Within DFT-r2SCAN, SrB2PtO6 (space group R-3) is found to have a unit cell volume (hexagonal axes, Z = 3) of 345.8 Å³.
Within r2SCAN+rVV10, ScCo2Sn (space group P4/mmm) is found to have a unit cell volume of 59.21 Å³, a number of formula units Z of 1 and a volume per atom of 14.80 Å³.
Within PET-OMat-S (machine-learned potential), Ti2InC MAX phase is found to have a unit cell volume of 121.7 Å³ and a number of formula units Z of 2.
Within r2SCAN+D3(BJ), ZrMoS4 (space group Pm) is found to have a unit cell volume (Z = 1) of 118.5 Å³.
Within DFT-r2SCAN, Ba2TiSnO6 (space group R-3m) is found to have a unit cell volume (hexagonal axes) of 804.6 Å³ and a number of atoms in the cell of 60.
Gd3Pt2Si4 (space group C2/m) was studied in DFT-r2SCAN, where its unit cell volume equals 362.3 Å³ and its number of formula units Z equals 2.
PdGa7 (space group Fm-3m) was studied in TPSS, where its unit cell volume equals 536.0 Å³ and its number of formula units Z equals 4.
BeAl4As4Te (space group Imm2) was studied in DFT-r2SCAN, where its unit cell volume equals 456.8 Å³ and its number of formula units Z equals 2.
Ti2Nb2C3N (space group R-3m) was studied in SevenNet-0 (machine-learned potential), where its unit cell volume (hexagonal axes) equals 257.3 Å³ and its number of formula units Z equals 3.
Within DFT-PBEsol, GaSeS (space group Pmna) (remark: doubtful: it relaxed to a cell whose proportions differ from the given one's by over 8%) is found to have a unit cell volume (Z = 4) of 279.7 Å³.
BaPbHf2O6 (space group P4/mmm) was studied in DFT-PBE, where its unit cell volume equals 145.0 Å³ and its number of formula units Z equals 1.
Mg2LuSbO6 (space group R3) was studied in LAK (remark: doubtful: the cell isn't fully relaxed), where its unit cell volume (hexagonal axes) equals 347.7 Å³ and its number of formula units Z equals 3.
Within SevenNet-0 (machine-learned potential), CuSbOSe (space group R3m) is found to have a unit cell volume (hexagonal axes) of 225.1 Å³ and a number of formula units Z of 3.
K2ZrSe3 (space group Cmc21) was studied in DFT-PBE, where its unit cell volume (Z = 4) equals 807.6 Å³.
CoPt7 (space group I4/mmm) was studied in DFT-PBEsol, where its unit cell volume equals 232.7 Å³ and its number of atoms in the cell equals 16.
Sr2LuRuO6 (space group P21/c) was studied in DFT-r2SCAN, where its unit cell volume equals 266.8 Å³, its number of atoms in the cell equals 20 and its volume per atom equals 13.34 Å³.
Within DFT (LDA), GeSc2SeTe3 (space group Imm2) is found to have a unit cell volume (Z = 2) of 365.3 Å³.
Mn9B2Ge4 (space group I-42m) was studied in DFT-PBE, where its unit cell volume (30 atoms) equals 353.7 Å³ and its volume per atom equals 11.79 Å³.
Within DFT-r2SCAN, Ti7AlN2 (space group Fm-3m) is found to have a unit cell volume (40 atoms) of 566.7 Å³ and a volume per atom of 14.17 Å³.
Within DFT-r2SCAN, MgRh2B2 (space group Fddd) is found to have a unit cell volume of 534.4 Å³, a number of formula units Z of 8 and a volume per atom of 13.36 Å³.
Within r2SCAN+rVV10, AgPbICl2 (space group P21/m) is found to have a unit cell volume (Z = 2) of 291.0 Å³.
Within PET-MAD-S 1.6 (machine-learned potential), ZrTi2C3 (space group I4/mmm) is found to have a unit cell volume of 135.6 Å³, a number of atoms in the cell of 12 and a volume per atom of 11.30 Å³.
GaRhSb2O8 (space group Imm2) was studied in r2SCANh, where its unit cell volume equals 260.4 Å³, its number of formula units Z equals 2 and its volume per atom equals 10.85 Å³.
Within DFT-HSE06, Sc3AgZn8 (space group P3m1) is found to have a unit cell volume (Z = 1) of 200.1 Å³ and a volume per atom of 16.67 Å³.
Within HSEsol, CsLuI4 (space group P2/c) is found to have a unit cell volume of 597.2 Å³ and a number of atoms in the cell of 12.
Within DFT-r2SCAN, Hf4CN (space group I-4m2) is found to have a unit cell volume of 192.4 Å³, a number of formula units Z of 2 and a volume per atom of 16.03 Å³.
Within optPBE-vdW, La2Cr2C3 (space group C2/m) is found to have a unit cell volume of 209.2 Å³, a number of formula units Z of 2 and a volume per atom of 14.94 Å³.
Sb2Te (space group P4/nmm) was studied in r2SCAN+D3(BJ), where its unit cell volume equals 190.5 Å³, its number of formula units Z equals 2 and its volume per atom equals 31.75 Å³.
Within DFT-HSE06, Hf4CuGa (space group I422) is found to have a unit cell volume of 231.3 Å³ and a number of formula units Z of 2.
Zr2S (space group P63/mmc) was studied in DFT (LDA), where its unit cell volume equals 115.3 Å³ and its number of atoms in the cell equals 6.
Pu2Cl3F2 (space group C2/m) was studied in DFT-r2SCAN, where its unit cell volume equals 327.9 Å³ and its number of formula units Z equals 2.
Within rev-vdW-DF2, ordered Ge0.5Si0.5P0.5As0.5 (space group R3m) is found to have a unit cell volume (hexagonal axes, 12 atoms) of 253.7 Å³.